First-principles data

1. Li4Ta2O7 (I4/mmm): r²SCAN calculated density 6.18 g/cm3, E$_{hull}$ (compound itself excluded from the hull) 62 meV/atom, cohesive energy of the solid 5.98 eV/atom
2. PdNa$_2$O$_2$ (C2/m): r²SCAN+rVV10 calculated density 4.83 g/cm3, E$_{hull}$ (compound itself excluded from the hull) 30 meV/atom, cohesive energy of the solid 3.70 eV/atom; vs expt.: PdNa2O2 (orthorhombic): density = 4.6 g/cm³ (X-ray density, X-ray diffraction)
3. Bi$_2$AgKS$_4$ (C2/m): r²SCAN calculated density 5.62 g/cm3, E$_{hull}$ (compound itself excluded from the hull) 25 meV/atom, cohesive energy of the solid 3.10 eV/atom
4. Cu2BeSiTe4 (I-42m): r²SCAN calculated density 5.58 g/cm3, E$_{hull}$ (compound itself excluded from the hull) 32 meV/atom, cohesive energy of the solid 3.35 eV/atom